Computed values

Q: What does DFT-PBEsol give for C<sub>2</sub>Hf<sub>2</sub>OSZr<sub>2</sub> [P2/m, no. 10]?
A: The conventional cell volume (Z = 2) is 215.6 Å³ and the volume per atom is 13.48 Å³.

Q: What does DFT-r2SCAN give for La<sub>2</sub>SnTe [C2/c, no. 15]?
A: The volume of the conventional unit cell is 1135 Å³ and the number of formula units Z is 8.

Task: estimate the vdW-DF3-opt2 result for CoO<sub>2</sub>Pt delafossite.
Answer: unit cell volume (hexagonal axes) 123.5 Å³, number of atoms in the cell 12 and volume per atom 10.30 Å³

Q: What does SCAN+rVV10 give for BrILa [P2<sub>1</sub>/m, no. 11]?
A: The unit cell volume is 221.6 Å³, the number of atoms in the cell is 6 and the volume per atom is 36.94 Å³.

Q: What does r2SCAN+D3(BJ)-ATM give for Lu<sub>2</sub>SeSi [R-3m, no. 166]?
A: The unit-cell volume (hexagonal axes, Z = 3) is 272.8 Å³.

Q: What does EAM (force field) give for beta1-Cu3Al [Fm-3m]?
A: The volume of the conventional unit cell is 180.1 Å³ and the number of atoms in the cell is 16.

Task: estimate the PET-OMat-S (machine-learned potential) result for BeZnHg4S2Se4 [Cm].
Answer: cell volume 609.7 Å³, number of atoms in the cell 24 and volume per atom 25.41 Å³

Task: estimate the DFT-PBEsol result for AlGaHfMoO<sub>8</sub> [Cm, no. 8].
Answer: unit cell volume (24 atoms) 293.8 Å³ and volume per atom 12.24 Å³

Q: What does DFT (LDA) give for scheelite-type CaMoO4 [I41/a]?
A: The unit-cell volume (24 atoms) is 291.3 Å³.

Q: What does PET-OMat-S (machine-learned potential) give for Co<sub>2</sub>NiRuSi<sub>8</sub> [Cm, no. 8]?
A: The unit cell volume (24 atoms) is 326.4 Å³.

Q: What does DFT-PBEsol give for Hg2STe [Pmmn]?
A: The unit-cell volume (8 atoms) is 189.9 Å³ and the volume per atom is 23.73 Å³.

Q: What does DFT-r2SCAN give for N<sub>2</sub>Tc [P2<sub>1</sub>/c, no. 14]?
A: The unit cell volume is 106.4 Å³ and the number of atoms in the cell is 12.